Simulation summary

## Zr3Sn3N8 (Imm2)
PET-MAD-S 1.6 (machine-learned potential) results
conventional cell volume (28 atoms): 375.0 Å³
volume per atom: 13.39 Å³

## Mn8C (Fm-3m)
MACE-MPA-0 (machine-learned potential) results
conventional cell volume: 389.4 Å³
number of formula units Z: 4
volume per atom: 10.82 Å³

## zincblende CdTe (F-43m)
r2SCAN results
conventional cell volume: 282.0 Å³
number of formula units Z: 4
volume per atom: 35.25 Å³

## TbMgIn (P-62m)
PBE results
conventional cell volume: 232.2 Å³
number of formula units Z: 3

## CaN8 (Im-3m)
r2SCAN results
conventional cell volume (18 atoms): 344.5 Å³
volume per atom: 19.14 Å³

## ZnBeSeTe (P3m1)
MACE-MPA-0 (machine-learned potential) results
conventional cell volume: 280.6 Å³
number of formula units Z: 3
volume per atom: 23.38 Å³

## Cu16Hg7MnGe8S32 (Cm)
r2SCAN results
conventional cell volume: 2533 Å³
number of formula units Z: 2
volume per atom: 19.79 Å³

## Th3Ge2 (P4/mbm)
PBEsol results
conventional cell volume: 255.4 Å³
number of atoms in the cell: 10

## CsRbTlInO4 (P2/m)
SevenNet-0 (machine-learned potential) results
conventional cell volume: 140.8 Å³
number of atoms in the cell: 8

## Ca8La8Co7RhNb8O48 (P1)
r2SCAN+U results
conventional cell volume (80 atoms): 996.8 Å³
volume per atom: 12.46 Å³

## ordered Hf0.125Ti0.875 (P63/mmc)
r2SCAN results
conventional cell volume: 291.4 Å³
number of atoms in the cell: 16

## ordered Sc2In0.5Al0.5 (P-6m2)
HSE12 results
conventional cell volume: 133.2 Å³
number of atoms in the cell: 6
volume per atom: 22.21 Å³

## ordered LuZnAl2Si0.5Ge0.5 (Amm2)
HISS results
conventional cell volume: 357.2 Å³
number of atoms in the cell: 20

## ZrTiSi2Se2 (P4mm)
r2SCAN results
conventional cell volume: 107.4 Å³
number of formula units Z: 1
volume per atom: 17.90 Å³

## Li2MnO3 (Immm)
r2SCAN+U results
conventional cell volume (Z = 2): 96.24 Å³

## CdI2-type HfSe2
PBE+D3(BJ) results
conventional cell volume (Z = 1): 72.59 Å³
volume per atom: 24.20 Å³

## HgSe (Pmmn)
Stillinger-Weber (force field) results
conventional cell volume (Z = 6): 387.2 Å³

## TiAgAl5 (Cm)
MACE-MPA-0 (machine-learned potential) results
conventional cell volume (Z = 2): 232.1 Å³
volume per atom: 16.58 Å³

## SrAu5 (P6/mmm)
SevenNet-0 (machine-learned potential) results
conventional cell volume (6 atoms): 132.5 Å³

## LaPdGa2Si (I4mm)
LDA results
conventional cell volume: 185.8 Å³
number of formula units Z: 2

## Sr2Ag3In (Cm)
PBEsol results
conventional cell volume: 306.2 Å³
number of atoms in the cell: 12

## AgMnF5 (P-1)
r2SCAN+U results
conventional cell volume: 96.88 Å³
number of formula units Z: 1

## ScGe2SbTe5 (P3m1)
rev-vdW-DF2 results
conventional cell volume (9 atoms): 262.5 Å³
volume per atom: 29.16 Å³

## NaMnGe2O6 (C2/c)
PBE+U results
conventional cell volume: 487.2 Å³
number of atoms in the cell: 40
volume per atom: 12.18 Å³

## CoBe2 (P-62m)
r2SCAN results
conventional cell volume (9 atoms): 74.52 Å³

## Zn2SeTe (Pmn21)
PBEsol results
conventional cell volume: 200.6 Å³
number of atoms in the cell: 8

## Zr3MoSi4 (Pm)
PBE results
conventional cell volume: 134.3 Å³
number of formula units Z: 1

## NaW2O6 (Fm-3m)
r2SCAN results
conventional cell volume (36 atoms): 450.4 Å³

## BaMgOS (P63mc)
r2SCAN results
conventional cell volume: 180.8 Å³
number of formula units Z: 2

## 1T-NiTe2 (P-3m1)
r2SCAN+rVV10 results
conventional cell volume (3 atoms): 67.86 Å³

## TiCuIn (P63/mmc)
r2SCAN results
conventional cell volume: 100.1 Å³
number of atoms in the cell: 6
volume per atom: 16.68 Å³

## SnPO3 (P21/c)
r2SCAN results
conventional cell volume: 414.6 Å³
number of formula units Z: 4